{"formula": "tetragonal Mg3Cd2O5 (magnesium cadmium oxide)", "sg": "I4/mmm, No. 139", "xc": "PET-OMAD-S (machine-learned potential)", "volume of the unit cell [Å³]": 221.1, "number of formula units Z": 2}
{"formula": "K3Cu3As2", "sg": "R-3m", "xc": "r²SCAN", "unit-cell volume (hexagonal axes) [Å³]": 587.0, "number of atoms in the cell": 24, "volume per atom [Å³]": 24.46}